Q: What does LDA give for Zn2HgSe3 (space group Cc, No. 9)?
A: The volume of the conventional unit cell (Z = 4) is 583.2 Å³.

Q: What does PBE+D3(BJ) give for NbAs2 (space group I4/mmm, No. 139)?
A: The cell volume V (6 atoms) is 97.22 Å³.

Task: estimate the GFN1-xTB (tight binding) result for Sn (space group I4/mmm, No. 139).
Answer: volume of the conventional unit cell 289.9 Å³ and number of atoms in the cell 8

Task: estimate the r2SCAN+rVV10 result for Ag2S (space group Cmcm, No. 63).
Answer: volume of the conventional unit cell 232.3 Å³, number of formula units Z 4 and volume per atom 19.36 Å³

Q: What does r2SCAN+rVV10 give for CuMg2InTe4 (space group I-42m)?
A: The volume of the unit cell is 508.2 Å³ and the number of formula units Z is 2.

Task: estimate the HSEsol result for LaAs2 (space group P21/m, No. 11).
Answer: conventional cell volume (Z = 2) 141.1 Å³ and volume per atom 23.52 Å³

Q: What does r2SCAN+U give for Fe3O2F5 (space group C2, No. 5)?
A: The unit cell volume (40 atoms) is 451.2 Å³.

Q: What does vdW-DF3-opt1 give for LaYS2 (space group R3m)?
A: The unit-cell volume (hexagonal axes, 12 atoms) is 275.1 Å³.

Task: estimate the r2SCAN result for NiPa2C2 (space group I4/mmm, No. 139).
Answer: volume of the conventional unit cell 153.5 Å³, number of formula units Z 2 and volume per atom 15.35 Å³

Task: estimate the PBEsol+D3(BJ)-ATM result for Mg4TeSe3 (space group Pm-3m).
Answer: unit cell volume 167.5 Å³ and number of atoms in the cell 8

Task: estimate the LDA result for Y2Sc (space group Cmcm).
Answer: conventional cell volume 327.3 Å³, number of formula units Z 4 and volume per atom 27.27 Å³

Task: estimate the r2SCAN result for Sr2Ni2Ru2SiGe3 (space group C2).
Answer: conventional cell volume 366.1 Å³, number of formula units Z 2 and volume per atom 18.31 Å³

Task: estimate the r2SCAN result for TlCsF2 (space group C2/m, No. 12).
Answer: volume of the unit cell (16 atoms) 396.9 Å³

Task: estimate the WC result for SnZr2Mg (space group P4/mmm, No. 123).
Answer: volume of the unit cell 85.28 Å³, number of formula units Z 1 and volume per atom 21.32 Å³

Q: What does PET-OMAD-S (machine-learned potential) give for MgCu2Te3 (space group P3m1)?
A: The unit cell volume is 325.5 Å³ and the number of formula units Z is 2.

Task: estimate the r2SCAN result for Pd4NiRu (space group Amm2, No. 38).
Answer: cell volume V (Z = 2) 172.5 Å³